Simulation summary

| Formula | Symmetry | Theory | Result |
|---|---|---|---|
| orthorhombic CuRuNiTa | No. 47 | DFT (r2SCAN) | unit-cell volume 52.72 Å³; number of formula units Z 1; volume per atom 13.18 Å³ |
| trigonal MoWTaP3 | No. 156 | DFT (r2SCAN) | conventional cell volume (6 atoms) 89.17 Å³; volume per atom 14.86 Å³ |